First-principles data

| crystal | space group | system | theory | result |
|---|---|---|---|---|
| Sc3Cu2In | #123 | - | GGA-PBEsol | calculated band gap 0.0 eV |
| InGa2Sn2 | #127 | - | r²SCAN | field gradient Vzz (In) -3.49 ×10²¹ V/m²; field gradient's asymmetry (In) 0.00; quadrupole coupling size (In) 65.2 MHz; highest NQR line (In) 10.9 MHz; field gradient Vzz (Ga) 1.98 ×10²¹ V/m²; field gradient's asymmetry (Ga) 0.77 |
| orthorhombic lanthanum ferrite | - | O 1s XPS peak | r2SCAN+U | binding energy from the valence band top 528.07 eV |
| CoPtNi2Si5 | #44 | - | r²SCAN | density of states within about 0.2 eV of the Fermi level 0.368 states/eV per atom |